DFT results

Formula  Symmetry  Method  Remark  Result
MgRu2CoC  No. 123  RPA@PBEsol  doubtful: it includes the strain energy of another functional's geometry  formation energy per atom 0.1 eV atom⁻¹
La2Ni4ZnAs3  No. 115  DFT-r2SCAN  -  average Bader volume of La 20.3 Å^3; average Bader volume of Ni 13.7 Å^3; average Bader volume of Zn 14.2 Å^3; average Bader volume of As 19.6 Å^3
ordered MgTe0.25Se0.75  No. 166  r2SCAN+rVV10  -  atomic volume 22 Å3/atom
sodium manganese trifluoride  No. 161  r2SCAN+U  -  electron effective mass 0.56 m₀